{"formula": "olivine-type Ca2SiSe4", "case": "phosphorus at the silicon position", "xc": "r²SCAN+rVV10 with HSE06 band edges", "unpaired-spin count for q = +1": 0.00, "unpaired-spin count for q = 0": 1, "unpaired-spin count for q = -1": 0.00}
{"formula": "orthorhombic ordered Ba1.5Ca0.5Si", "sg": "Ibam, No. 72", "case": "iron at the calcium position", "xc": "r²SCAN with HSE06 band edges", "remark": "further charges may be stable", "unpaired-spin count for q = +2": 4}